Formula & Space group & System & Method & Remark & Result \\
\hline
SbSeS$_{5}$ & P1 & - & HSE06 with spin-orbit coupling & - & electron density-of-states effective mass on the n side 1.88 mₑ; calculated offset of the lowest direct gap above the band gap 0.02 eV \\
Zn$_{2}$GeTe$_{4}$ & I$\bar{4}$2m & - & r2SCAN+rVV10 and r2SCAN & signs depend on the cell's orientation & piezoelectric charge constant (d$_{14}$) -1.6 pC/N; piezoelectric charge constant (d$_{36}$) -2.3 pC/N \\
Y$_{3}$Cu$_{4}$Si$_{4}$ & Immm & (100) facet, top layer Y$_{3}$Cu$_{4}$Si$_{4}$, then Y$_{3}$Cu$_{4}$Si$_{4}$ & DFT-r2SCAN & - & work function Φ 4.06 eV \\
CuAl$_{3}$P$_{2}$Se$_{2}$ & P$\bar{4}$m2 & - & DFT-r2SCAN & - & calculated E$_{g}$ (direct) 1.22 eV \\